(101)-oriented monoclinic AgTa₂Te₄ surface in C2/m, slab: large
functional: the study of adsorption in HSE06 (starting from r2SCAN+rVV10's structures)
energy of adsorption of CO from the Heyd–Scuseria–Ernzerhof (HSE06) functional: -1.07 eV